formula & space group & method & remark & result \\
\hline
Hf₃PtRh₂ & P4/mmm & SOGGA11 & doubtful & density of states within about 0.2 eV of the Fermi level 0.845 states/eV per atom \\
AlFeRh₂ & Fm3̄m & DFT-r2SCAN & - & interband ε2 (3 eV) 23; interband ε2 (5 eV) 5.6 \\
BiF₆LiZn & P3̄1c & DFT-r2SCAN & - & electrons per atom (filled shells, Bi 6s) 1.9; band centre from the valence band top (filled shells, Bi 6s) -7.42 eV; electrons per atom (filled shells, Bi 6p) 0.9; band centre from the valence band top (filled shells, Bi 6p) -4.33 eV; electrons per atom (filled shells, Zn 3d) 10; band centre from the valence band top (filled shells, Zn 3d) -3.36 eV \\
BiK₃Pm₂Se₆ & C2/m & r2SCAN+rVV10 & - & distance to the next valence band 0.02 eV \\